Computed values

When MgFeCu2 (Cm) is calculated with r²SCAN (remark: the magnetic order is undecided), the net magnetic moment is 0.67 μB per atom. When neutral Va_Gd in orthorhombic GaGd3O6 (Cmc21) (site 8b at 0.19 0.39 0.05, Gd-rich) is calculated with r²SCAN, the unrelaxed formation energy is 15.19 eV and the change of net moment is 6 μB. We ran r²SCAN on an orthorhombic ZnY2Te4(001) slab (Pnma) and found that its surface energy is 0.46 J/m². When neutral Yb_Cu in orthorhombic Al8Cu4Yb (Immm) (26-atom cell, from the pure elements) is calculated with OFR2 (remark: doubtful: it includes the strain energy of another functional's geometry), the formation energy is 3.19 eV. We ran r²SCAN on tetragonal In6MgBa (P4/mmm) and found that its wavelength (dip in reflectance) is 490 nm and its reflectance (dip in reflectance) is 64 %. We ran r2SCAN+rVV10 shifted to the HSE06 gap on orthorhombic CdSmCsTe3 (Cmcm) (remark: 4f levels left out) and found that its calculated onset above band gap is 0.15 eV, its onset of direct absorption at 10 per μm is 2.82 eV, its direct absorption at 589 nm is 0.00 per μm and its efficiency of an ideal solar cell 0.5 μm thick by direct absorption is 15.0 %. When monoclinic PdY3Si3 (C2/m) is calculated with r²SCAN, the formation energy is -0.96 eV per atom. We ran r²SCAN on orthorhombic AgPdCa (Imma) and found that its permittivity at 633 nm (ε1) is -8.2 and its permittivity at 633 nm (ε2) is 13. When neutral Va_Si in tetragonal Ti3Si (P42/n) (Si-rich) is calculated with r²SCAN, the unrelaxed formation energy is 3.92 eV and the change of net moment is 1.2 μB. We ran r2SCAN with HSE06 band edges on Va_Ca in orthorhombic SrCaC2O6 (Pmc21) (remark: further charges may be stable) and found that its zero phonon line (electron capture at charge -1) is 4.36 eV, its relaxation energy (electron capture at charge -1) is 1.22 eV, its mean phonon energy (electron capture at charge -1) is 77 meV, its lower bound on the Huang Rhys factor (electron capture at charge -1) is 15.9, its classical barrier to nonradiative capture (electron capture at charge -1) is 2.02 eV and its emission peak if radiative (electron capture at charge -1) is 3.14 eV. We ran r2SCAN+D4 on a trigonal BiGeTe3(0001) slab (P-31m) and found that its surface ionization energy is 5.26 eV. We ran GGA-PBEsol on O substituting for N in HfN (P63/mmc) (1 in 24) and found that its density of states within about 0.4 eV of the Fermi level is 0.249 states/eV per atom. When rhombohedral InYTeSe (R3m) is calculated with r2SCAN and r2SCAN+rVV10, the highest polar longitudinal frequency is 211 cm-1. We ran r2SCAN+rVV10 on Sn-119 Moessbauer spectrometry of monoclinic C10H10Br2Cl6N2Sn (P21/c) and found that its isomer shift against CaSnO3 or SnO2 (Sn) is 0.67 mm/s, its quadrupole splitting (Sn) is -0.28 mm/s, its field gradient Vzz (Sn) is 3.32 ×10²¹ V/m² and its field gradient's asymmetry (Sn) is 0.33. When SrBOF3 (P21/c) (at 300 K) is calculated with r²SCAN, the median speed (heat carriers along the worst direction) is 1.7 km/s and the median lifetime (heat carriers along the worst direction) is 2.6 ps. We ran r²SCAN on monoclinic Cu2Ge(PO4)2(OH)2·4H2O (P21/c) and found that its elastic constant (C44) is 33.4 GPa, its elastic constant (C55) is 35.1 GPa, its elastic constant (C66) is 18.1 GPa, its elastic constant (C15) is 8.8 GPa, its elastic constant (C25) is 5.6 GPa and its elastic constant (C35) is -2.4 GPa.